r2SCAN+rVV10 shifted to the HSE06 gap predicts that Ba₅OS₄ (I4) has a direct-transition absorption onset at α = 1 × 10⁴ cm⁻¹ of 3.34 eV, a computed energy difference ΔE (absorption onset minus band gap) of 0.11 eV, a direct-transition absorption onset at α = 10 × 10⁴ cm⁻¹ of 3.63 eV, a direct absorption coefficient at 589 nm of 0.00 per μm and a η_max of an ideal 0.5 μm thick solar cell (direct transitions only) of 2.0 %. r2SCAN shifted to the HSE06 gap gives TbWO4Br (P-1) (remark: 4f levels left out) a direct-transition absorption onset at α = 1 × 10⁴ cm⁻¹ of 4.65 eV, a computed energy difference ΔE (absorption onset minus band gap) of 0.97 eV, a direct-transition absorption onset at α = 10 × 10⁴ cm⁻¹ of 5.23 eV, a direct absorption coefficient at 589 nm of 0.00 per μm and a η_max of an ideal 0.5 μm thick solar cell (direct transitions only) of 0.0 %. r2SCAN+rVV10 shifted to the HSE06 gap gives PbLiRbBr₄ (P2₁/m) a direct-transition absorption onset at α = 1 × 10⁴ cm⁻¹ of 4.39 eV, a computed energy difference ΔE (absorption onset minus band gap) of 0.07 eV, a direct-transition absorption onset at α = 10 × 10⁴ cm⁻¹ of 4.73 eV, a direct absorption coefficient at 589 nm of 0.00 per μm and a η_max of an ideal 0.5 μm thick solar cell (direct transitions only) of 0.0 %. r2SCAN+U shifted to the HSE06 gap predicts that VCoO₃ (P1̄) has a direct-transition absorption onset at α = 1 × 10⁴ cm⁻¹ of 2.77 eV, a computed energy difference ΔE (absorption onset minus band gap) of 0.03 eV, a direct-transition absorption onset at α = 10 × 10⁴ cm⁻¹ of 3.69 eV, a direct absorption coefficient at 589 nm of 0.00 per μm and a η_max of an ideal 0.5 μm thick solar cell (direct transitions only) of 7.2 %. r2SCAN+rVV10 shifted to the HSE06 gap predicts that HgB2C8N8 (P-3m1) has a direct-transition absorption onset at α = 1 × 10⁴ cm⁻¹ of 6.99 eV, a computed energy difference ΔE (absorption onset minus band gap) of 0.61 eV, a direct-transition absorption onset at α = 10 × 10⁴ cm⁻¹ of 7.38 eV, a direct absorption coefficient at 589 nm of 0.00 per μm and a η_max of an ideal 0.5 μm thick solar cell (direct transitions only) of 0.0 %. r2SCAN+rVV10 shifted to the HSE06 gap gives Na3NpCl6 (R-3) a direct-transition absorption onset at α = 1 × 10⁴ cm⁻¹ of 5.07 eV, a computed energy difference ΔE (absorption onset minus band gap) of 1.22 eV, a direct-transition absorption onset at α = 10 × 10⁴ cm⁻¹ of 5.13 eV, a direct absorption coefficient at 589 nm of 0.00 per μm and a η_max of an ideal 0.5 μm thick solar cell (direct transitions only) of 0.0 %. r2SCAN+rVV10 shifted to the HSE06 gap gives C16H14Br2N2O2 (P21/c) a direct-transition absorption onset at α = 1 × 10⁴ cm⁻¹ of 4.54 eV, a computed energy difference ΔE (absorption onset minus band gap) of 0.07 eV, a direct-transition absorption onset at α = 10 × 10⁴ cm⁻¹ of 4.68 eV, a direct absorption coefficient at 589 nm of 0.00 per μm and a η_max of an ideal 0.5 μm thick solar cell (direct transitions only) of 0.0 %. r2SCAN+rVV10 shifted to the HSE06 gap gives C₁₀H₂₀Cl₂N₄Pd (P2₁/c) a direct-transition absorption onset at α = 1 × 10⁴ cm⁻¹ of 4.21 eV, a computed energy difference ΔE (absorption onset minus band gap) of 0.65 eV, a direct-transition absorption onset at α = 10 × 10⁴ cm⁻¹ of 5.32 eV, a direct absorption coefficient at 589 nm of 0.00 per μm and a η_max of an ideal 0.5 μm thick solar cell (direct transitions only) of 0.1 %. r2SCAN+U shifted to the HSE06 gap gives CrGaF₆ (R3̄) a direct-transition absorption onset at α = 1 × 10⁴ cm⁻¹ of 5.61 eV, a computed energy difference ΔE (absorption onset minus band gap) of 0.30 eV, a direct-transition absorption onset at α = 10 × 10⁴ cm⁻¹ of 7.96 eV, a direct absorption coefficient at 589 nm of 0.00 per μm and a η_max of an ideal 0.5 μm thick solar cell (direct transitions only) of 0.0 %. r2SCAN shifted to the HSE06 gap predicts that TiZrPb₂O₆ (I4mm) has a direct-transition absorption onset at α = 1 × 10⁴ cm⁻¹ of 4.05 eV, a computed energy difference ΔE (absorption onset minus band gap) of 0.64 eV, a direct-transition absorption onset at α = 10 × 10⁴ cm⁻¹ of 4.57 eV, a direct absorption coefficient at 589 nm of 0.00 per μm and a η_max of an ideal 0.5 μm thick solar cell (direct transitions only) of 0.0 %. r2SCAN shifted to the HSE06 gap gives Ba₂TlKF₈ (P2/m) a direct-transition absorption onset at α = 1 × 10⁴ cm⁻¹ of 5.23 eV, a computed energy difference ΔE (absorption onset minus band gap) of 0.49 eV, a direct-transition absorption onset at α = 10 × 10⁴ cm⁻¹ of 6.18 eV, a direct absorption coefficient at 589 nm of 0.00 per μm and a η_max of an ideal 0.5 μm thick solar cell (direct transitions only) of 0.0 %. r2SCAN+rVV10 shifted to the HSE06 gap predicts that PaO₂I (Cmcm) has a direct-transition absorption onset at α = 1 × 10⁴ cm⁻¹ of 2.83 eV, a computed energy difference ΔE (absorption onset minus band gap) of 0.11 eV, a direct-transition absorption onset at α = 10 × 10⁴ cm⁻¹ of 3.16 eV, a direct absorption coefficient at 589 nm of 0.00 per μm and a η_max of an ideal 0.5 μm thick solar cell (direct transitions only) of 5.9 %. r2SCAN shifted to the HSE06 gap gives BiLa₃O₄Cl₄ (Amm2) a direct-transition absorption onset at α = 1 × 10⁴ cm⁻¹ of 5.16 eV, a computed energy difference ΔE (absorption onset minus band gap) of 0.12 eV, a direct-transition absorption onset at α = 10 × 10⁴ cm⁻¹ of 5.51 eV, a direct absorption coefficient at 589 nm of 0.00 per μm and a η_max of an ideal 0.5 μm thick solar cell (direct transitions only) of 0.0 %. r2SCAN shifted to the HSE06 gap gives BaTa6O16 (Amm2) a direct-transition absorption onset at α = 1 × 10⁴ cm⁻¹ of 4.54 eV, a computed energy difference ΔE (absorption onset minus band gap) of 0.81 eV, a direct-transition absorption onset at α = 10 × 10⁴ cm⁻¹ of 4.78 eV, a direct absorption coefficient at 589 nm of 0.00 per μm and a η_max of an ideal 0.5 μm thick solar cell (direct transitions only) of 0.0 %. r2SCAN shifted to the HSE06 gap gives AgSbF₆ (P4₂/mcm) a direct-transition absorption onset at α = 1 × 10⁴ cm⁻¹ of 4.13 eV, a computed energy difference ΔE (absorption onset minus band gap) of 0.43 eV, a direct-transition absorption onset at α = 10 × 10⁴ cm⁻¹ of 5.54 eV, a direct absorption coefficient at 589 nm of 0.00 per μm and a η_max of an ideal 0.5 μm thick solar cell (direct transitions only) of 0.0 %. r2SCAN+rVV10 shifted to the HSE06 gap gives CaBa₂S₃ (P3̄m1) a direct-transition absorption onset at α = 1 × 10⁴ cm⁻¹ of 3.39 eV, a computed energy difference ΔE (absorption onset minus band gap) of 0.37 eV, a direct-transition absorption onset at α = 10 × 10⁴ cm⁻¹ of 3.58 eV, a direct absorption coefficient at 589 nm of 0.00 per μm and a η_max of an ideal 0.5 μm thick solar cell (direct transitions only) of 1.5 %. r2SCAN shifted to the HSE06 gap predicts that PuRb₂As₂O₆ (C2/m) has a direct-transition absorption onset at α = 1 × 10⁴ cm⁻¹ of 2.99 eV, a computed energy difference ΔE (absorption onset minus band gap) of 0.27 eV, a direct-transition absorption onset at α = 10 × 10⁴ cm⁻¹ of 3.91 eV, a direct absorption coefficient at 589 nm of 0.00 per μm and a η_max of an ideal 0.5 μm thick solar cell (direct transitions only) of 4.3 %. r2SCAN+rVV10 shifted to the HSE06 gap gives InNa₂RbBr₄ (P2/m) a direct-transition absorption onset at α = 1 × 10⁴ cm⁻¹ of 3.78 eV, a computed energy difference ΔE (absorption onset minus band gap) of 0.29 eV, a direct-transition absorption onset at α = 10 × 10⁴ cm⁻¹ of 4.06 eV, a direct absorption coefficient at 589 nm of 0.00 per μm and a η_max of an ideal 0.5 μm thick solar cell (direct transitions only) of 0.3 %. r2SCAN+U shifted to the HSE06 gap predicts that SnGeVO₆ (P4₂nm) has a direct-transition absorption onset at α = 1 × 10⁴ cm⁻¹ of 3.96 eV, a computed energy difference ΔE (absorption onset minus band gap) of 0.83 eV, a direct-transition absorption onset at α = 10 × 10⁴ cm⁻¹ of 4.19 eV, a direct absorption coefficient at 589 nm of 0.00 per μm and a η_max of an ideal 0.5 μm thick solar cell (direct transitions only) of 0.9 %. r2SCAN shifted to the HSE06 gap gives ThLi₈Se₆ (R3̄) a direct-transition absorption onset at α = 1 × 10⁴ cm⁻¹ of 4.07 eV, a computed energy difference ΔE (absorption onset minus band gap) of 0.21 eV, a direct-transition absorption onset at α = 10 × 10⁴ cm⁻¹ of 4.25 eV, a direct absorption coefficient at 589 nm of 0.00 per μm and a η_max of an ideal 0.5 μm thick solar cell (direct transitions only) of 0.0 %. r2SCAN shifted to the HSE06 gap predicts that Cs2NaGaF6 (R-3m) has a direct-transition absorption onset at α = 1 × 10⁴ cm⁻¹ of 8.83 eV, a computed energy difference ΔE (absorption onset minus band gap) of 0.21 eV, a direct-transition absorption onset at α = 10 × 10⁴ cm⁻¹ of 9.41 eV, a direct absorption coefficient at 589 nm of 0.00 per μm and a η_max of an ideal 0.5 μm thick solar cell (direct transitions only) of 0.0 %. r2SCAN+rVV10 shifted to the HSE06 gap predicts that Sr₂BaCs₃Br₉ (P3̄m1) has a direct-transition absorption onset at α = 1 × 10⁴ cm⁻¹ of 5.58 eV, a computed energy difference ΔE (absorption onset minus band gap) of 0.25 eV, a direct-transition absorption onset at α = 10 × 10⁴ cm⁻¹ of 6.38 eV, a direct absorption coefficient at 589 nm of 0.00 per μm and a η_max of an ideal 0.5 μm thick solar cell (direct transitions only) of 0.0 %. r2SCAN+U shifted to the HSE06 gap gives Cs2Fe2O(PO4)2 (P-1) a direct-transition absorption onset at α = 1 × 10⁴ cm⁻¹ of 4.35 eV, a computed energy difference ΔE (absorption onset minus band gap) of 0.01 eV, a direct-transition absorption onset at α = 10 × 10⁴ cm⁻¹ of 4.65 eV, a direct absorption coefficient at 589 nm of 0.00 per μm and a η_max of an ideal 0.5 μm thick solar cell (direct transitions only) of 0.0 %. r2SCAN+rVV10 shifted to the HSE06 gap gives Al₂Mg₂Te₂S₃ (P3̄m1) a direct-transition absorption onset at α = 1 × 10⁴ cm⁻¹ of 3.67 eV, a computed energy difference ΔE (absorption onset minus band gap) of 0.70 eV, a direct-transition absorption onset at α = 10 × 10⁴ cm⁻¹ of 4.14 eV, a direct absorption coefficient at 589 nm of 0.00 per μm and a η_max of an ideal 0.5 μm thick solar cell (direct transitions only) of 0.5 %. r2SCAN+rVV10 shifted to the HSE06 gap predicts that ZnLaCsSe₃ (Cmcm) has a direct-transition absorption onset at α = 1 × 10⁴ cm⁻¹ of 3.25 eV, a computed energy difference ΔE (absorption onset minus band gap) of 0.18 eV, a direct-transition absorption onset at α = 10 × 10⁴ cm⁻¹ of 3.73 eV, a direct absorption coefficient at 589 nm of 0.00 per μm and a η_max of an ideal 0.5 μm thick solar cell (direct transitions only) of 2.7 %. r2SCAN+rVV10 shifted to the HSE06 gap predicts that BiAl2Se4 (P4/nnc) has a direct-transition absorption onset at α = 1 × 10⁴ cm⁻¹ of 3.06 eV, a computed energy difference ΔE (absorption onset minus band gap) of 0.04 eV, a direct-transition absorption onset at α = 10 × 10⁴ cm⁻¹ of 3.15 eV, a direct absorption coefficient at 589 nm of 0.00 per μm and a η_max of an ideal 0.5 μm thick solar cell (direct transitions only) of 3.8 %. r2SCAN+rVV10 shifted to the HSE06 gap predicts that Ba(SH)2 (P-3m1) has a direct-transition absorption onset at α = 1 × 10⁴ cm⁻¹ of 4.68 eV, a computed energy difference ΔE (absorption onset minus band gap) of 0.45 eV, a direct-transition absorption onset at α = 10 × 10⁴ cm⁻¹ of 4.88 eV, a direct absorption coefficient at 589 nm of 0.00 per μm and a η_max of an ideal 0.5 μm thick solar cell (direct transitions only) of 0.0 %. r2SCAN shifted to the HSE06 gap gives LBO (LiB₃O₅) a direct-transition absorption onset at α = 1 × 10⁴ cm⁻¹ of 8.69 eV, a computed energy difference ΔE (absorption onset minus band gap) of 0.34 eV, a direct-transition absorption onset at α = 10 × 10⁴ cm⁻¹ of 8.96 eV, a direct absorption coefficient at 589 nm of 0.00 per μm and a η_max of an ideal 0.5 μm thick solar cell (direct transitions only) of 0.0 %. r2SCAN+U shifted to the HSE06 gap gives AgVS₂O₈ (R3̄) a direct-transition absorption onset at α = 1 × 10⁴ cm⁻¹ of 3.53 eV, a computed energy difference ΔE (absorption onset minus band gap) of 0.17 eV, a direct-transition absorption onset at α = 10 × 10⁴ cm⁻¹ of 5.43 eV, a direct absorption coefficient at 589 nm of 0.00 per μm and a η_max of an ideal 0.5 μm thick solar cell (direct transitions only) of 0.8 %. r2SCAN+rVV10 shifted to the HSE06 gap predicts that Pb2CdO2BrCl (Cm) has a direct-transition absorption onset at α = 1 × 10⁴ cm⁻¹ of 3.41 eV, a computed energy difference ΔE (absorption onset minus band gap) of 0.22 eV, a direct-transition absorption onset at α = 10 × 10⁴ cm⁻¹ of 4.34 eV, a direct absorption coefficient at 589 nm of 0.00 per μm and a η_max of an ideal 0.5 μm thick solar cell (direct transitions only) of 1.4 %. r2SCAN+U shifted to the HSE06 gap gives 6H-WCr₂Ba₃O₉ (P6₃/mmc) a direct-transition absorption onset at α = 1 × 10⁴ cm⁻¹ of 3.45 eV, a computed energy difference ΔE (absorption onset minus band gap) of 0.18 eV, a direct-transition absorption onset at α = 10 × 10⁴ cm⁻¹ of 3.65 eV, a direct absorption coefficient at 589 nm of 0.00 per μm and a η_max of an ideal 0.5 μm thick solar cell (direct transitions only) of 1.5 %. r2SCAN shifted to the HSE06 gap + SOC predicts that BiPbF₅ (P1) has a direct-transition absorption onset at α = 1 × 10⁴ cm⁻¹ of 5.01 eV, a computed energy difference ΔE (absorption onset minus band gap) of 0.18 eV, a direct-transition absorption onset at α = 10 × 10⁴ cm⁻¹ of 5.71 eV, a direct absorption coefficient at 589 nm of 0.00 per μm and a η_max of an ideal 0.5 μm thick solar cell (direct transitions only) of 0.0 %.